Formula  Space group  System  Functional  Remark  Result  experiment
V (vanadium)  Im-3m  -  LDA+SOC  -  density of states within about 0.4 eV of the Fermi level 1.685 states/eV per atom  -
Sn3Si4Ge7  R3m  -  MS1  -  density of states within about 0.4 eV of the Fermi level 0.048 states/eV per atom  -
Cr2Ir  Fd-3m  -  DFT (r2SCAN)  -  density of states within about 0.4 eV of the Fermi level 0.733 states/eV per atom  -
Mg7PbGe4  C2/m  dopants close together  hybrid DFT (HSE06)  -  density of states within about 0.4 eV of the Fermi level 0.236 states/eV per atom  -
MgLa2ZrO  P4/mmm  -  DFT (r2SCAN)  -  density of states within about 0.4 eV of the Fermi level 0.917 states/eV per atom; highest zone-centre vibration of the computed cell 488.5 cm⁻¹  -
ZrTa7Co2Ni2  Cmm2  -  DFT-PBEsol  -  density of states within about 0.4 eV of the Fermi level 0.917 states/eV per atom; energy of mixing from Ta4CoNi and Zr4CoNi in the Cmme structure 8.899 meV/atom  -
BaMg4In8  C2/m  neutral Mg self-interstitial (Mg_i), 26-atom host supercell  DFT (r2SCAN)  doubtful  density of states within about 0.4 eV of the Fermi level 0.363 states/eV per atom  -
Ti3Sn  Pm-3m  -  TM  -  density of states within about 0.4 eV of the Fermi level 1.464 states/eV per atom  -
ZrNbSe4  P2/m  -  r2SCAN+rVV10  -  density of states within about 0.4 eV of the Fermi level 0.442 states/eV per atom  -
TaNb2O6  P4_2/mnm  -  DFT-PBEsol  -  density of states within about 0.4 eV of the Fermi level 0.338 states/eV per atom; shear modulus (Hill average) 103.7 GPa; Young's modulus (Hill average) 272.8 GPa; elastic constant C11 335.1 GPa; elastic constant C12 255.2 GPa; elastic constant C13 163.7 GPa  -
Hf4GaS8  F-43m  -  DFT-PBEsol  -  density of states within about 0.4 eV of the Fermi level 0.402 states/eV per atom  -
Ti2WC2  R3m  Nb substituting for Ti (3-fold site), 1 in 14  BEEF-vdW  -  density of states within about 0.4 eV of the Fermi level 0.321 states/eV per atom  -
Ta2N  P-31m  Cd substituting for Ta, 1 in 18  HLE17  -  density of states within about 0.4 eV of the Fermi level 0.382 states/eV per atom  -
CdPbGeO4  Pmc2_1  -  DFT (LDA)  -  density of states within about 0.4 eV of the Fermi level 0.132 states/eV per atom  -
Ti3InO  Cmcm  neutral Ti monovacancy (V_Ti) (15-fold site), 30-atom host supercell  DFT (r2SCAN)  -  density of states within about 0.4 eV of the Fermi level 0.619 states/eV per atom  -
AgCu4Sn  F-43m  neutral Ag monovacancy (V_Ag), 24-atom host supercell  DFT (LDA)  -  density of states within about 0.4 eV of the Fermi level 0.397 states/eV per atom  -
NbPt2  Immm  In-for-Pt substitution (In_Pt), sublattice concentration 1/18  optB88-vdW  -  density of states within about 0.4 eV of the Fermi level 0.553 states/eV per atom  -
Ca5AuZn4  P4/mmm  Sr-for-Ca substitution (Sr_Ca) (site 2 of 3), 20% Sr-doped  DFT-PBEsol  -  density of states within about 0.4 eV of the Fermi level 0.674 states/eV per atom  -
HfPd  Cmcm  Ag-for-Pd substitution (Ag_Pd), sublattice concentration 1/12  DFT (r2SCAN)  -  density of states within about 0.4 eV of the Fermi level 0.639 states/eV per atom  -
SrCaNi4Sn2  P-6m2  In-for-Sn substitution (In_Sn), sublattice concentration 1/8  DFT-PBEsol  -  density of states within about 0.4 eV of the Fermi level 0.661 states/eV per atom  -
Zr2WReS8  Pmm2  shear strain of +1.5% between the [100] and [001] directions  rev-vdW-DF2  -  density of states within about 0.4 eV of the Fermi level 0.434 states/eV per atom; energy relative to the unstrained cell 0.580 meV/atom; shear stress 0.624 GPa  -
P-Ti3AlC  -  -  DFT (LDA)  -  density of states within about 0.4 eV of the Fermi level 0.641 states/eV per atom  -
Co9PdB4P2  C2/m  two widely spaced dopants  WC  -  density of states within about 0.4 eV of the Fermi level 0.961 states/eV per atom; spin polarisation near the Fermi level -20.01 %; net spin moment of the cell 6.213 μB; largest spin moment on one atom 0.452 μB  -
RuNiGaAl  Pmmm  Sn-for-Al substitution (Sn_Al), 12.5% Sn-doped  N12  -  density of states within about 0.4 eV of the Fermi level 0.367 states/eV per atom  -
NbWV2S8  Imm2  P-for-S substitution (P_S) (site 2 of 4), sublattice concentration 1/16  HSE06+D3(BJ)  -  density of states within about 0.4 eV of the Fermi level 0.134 states/eV per atom; spin polarisation near the Fermi level 18.81 %; net spin moment of the cell 2.974 μB; largest spin moment on one atom 1.136 μB  -
Hf12Te3S  P1  biaxial ε_∥ = +2.4%, (001) plane  DFT-PBEsol  -  density of states within about 0.4 eV of the Fermi level 0.700 states/eV per atom; energy relative to the unstrained cell 16.43 meV/atom; mean in-plane stress, positive in tension 5.091 GPa  -
Ba2SrAg  R3m  neutral Sr monovacancy (V_Sr), 28-atom host supercell  hybrid DFT (HSE06)  -  density of states within about 0.4 eV of the Fermi level 1.055 states/eV per atom  -
NiAg5Cu6Sn4  Pm  neutral Ag vacancy (site 4 of 5), 32-atom cell  hybrid DFT (HSE06)  -  density of states within about 0.4 eV of the Fermi level 0.260 states/eV per atom  -
Fe13Ge3  Pm-3m  In-for-Fe substitution (In_Fe) (site 4 of 4), sublattice concentration 1/26  DFT-PBEsol  -  density of states within about 0.4 eV of the Fermi level 0.853 states/eV per atom; spin polarisation near the Fermi level -10.90 %; net spin moment of the cell 50.09 μB; largest spin moment on one atom 2.488 μB  -
Al2B5N4As3  Imm2  -  GFN1-xTB (tight binding)  -  density of states within about 0.4 eV of the Fermi level 0.134 states/eV per atom  -
MnFeAs  P-62m  -  DFT (r2SCAN)  -  density of states within about 0.4 eV of the Fermi level 0.410 states/eV per atom; spin polarisation near the Fermi level 14.35 %; largest spin moment on one atom 3.502 μB  MnFeAs (P4/nmm): ordered moment = 3.6 μB (for Mn, neutron diffraction)
Zr3TiN4  I4/mmm  Hf substituting for Zr (site 1 of 2), 16.7% Hf  DFT (r2SCAN)  -  density of states within about 0.4 eV of the Fermi level 0.375 states/eV per atom  -